Within r²SCAN+rVV10, BiEu2SrNa3Sb2 in Amm2, orthorhombic is found to have a volume per atom of 31 Å³/atom.
Fe3As2O16 in P1, triclinic was studied in r²SCAN+U, where its B/G ratio equals 2.19, its longitudinal speed of sound equals 4.49 km/s, its transverse speed of sound equals 2.39 km/s, its average acoustic velocity equals 2.67 km/s, its Debye temperature equals 334 K and its minimum lattice contribution to the thermal conductivity equals 0.91 W m⁻¹ K⁻¹.
GaBP2 in P3m1, trigonal was studied in PET-MAD-S 1.6 (machine-learned potential), where its volume per atom equals 16 Å³/atom.
Within DFT-r2SCAN, Pd3Mn2Mg in P2/m, monoclinic is found to have an enthalpy of formation of -0.6 eV/atom.
Within r²SCAN+rVV10 with HSE06 band edges, the trigonal CaMg2Bi2(0001)/cubic K2Se(111) heterointerface is found to have a barrier height for holes going from CaMg2Bi2 to K2Se of 2.25 eV.
A vacancy on the O sublattice (VO) in CdI2-type nickel dioxide was studied in r²SCAN+rVV10 with HSE06 band edges, where its ZPL energy for electron capture by the +1 charge state equals 1.55 eV, its structural relaxation energy after a defect of charge +1 captures an electron equals 0.12 eV, its emission peak energy for radiative electron capture in charge state +1 equals 1.43 eV and its emission linewidth at 300 K for electron capture by the +1 charge state equals 0.18 eV.
Within r²SCANh, Ga9In9AuCu17O36 in P3m1, trigonal is found to have a theoretical electronic band gap Eg with SOC included of 1.59 eV, a mass density of 6.62 g/cc and a formation energy with respect to competing phases of 74 meV per atom.
chalcopyrite BeSiN2 in I-42d was studied in DFT-r2SCAN, where its main Raman peak position equals 726 cm⁻¹, its percentage share of the strongest Raman line in the spectrum's area equals 61, its scattering efficiency of the most intense Raman band equals 69 ×10⁻⁹ per cm per sr, its total Raman scattering efficiency S equals 110 ×10⁻⁹ per cm per sr and its mean ε∞ equals 4.29.
Re4SmSi2 in P42/mnm, tetragonal was studied in DFT-r2SCAN, where its DOS at the Fermi level equals 0.51 per eV per atom.
Within r²SCAN + SOC, RuPSe in P21/c (remark: The undoped crystal's own electrons and holes change the coefficient by 10 μV/K or more up to 10¹⁹ per cm³ at 600 K and up to 10²⁰ at 900 K, and the second set's often at heavier doping and lower temperature too. Those values hang on the gap, and on giving electrons and holes the same relaxation time. r2SCAN usually makes a gap too narrow. HSE06 gives these bands a gap of 0.81 eV) is found to have a number density of carriers of each sign without doping at 300 K of 5.3e+16 per cm³, a number density of carriers of each sign without doping at 600 K of 4.1e+18 per cm³ and a number density of carriers of each sign without doping at 900 K of 2.5e+19 per cm³.
Within DFT-r2SCAN, KLuSe2O8 in R-3, rhombohedral is found to have a magnitude of e²qQ/h at the Lu site of 366 MHz, a highest pure quadrupole resonance frequency of lutetium of 78.3 MHz, an electric field gradient (EFG) Vzz at selenium nuclei of -6.75 ×10²¹ V/m² and a (Vxx − Vyy)/Vzz at the Se site of 0.00.
Within DFT-r2SCAN, a neutral vacancy on the O sublattice (VO) in forsterite (magnesium orthosilicate) in Pnma, orthorhombic (Wyckoff 4c, x = 0.41, y = 0.25, z = 0.27, oxygen-rich) is found to have a formation energy before relaxation of 6.71 eV and a change in net magnetisation of 0.0 Bohr magnetons.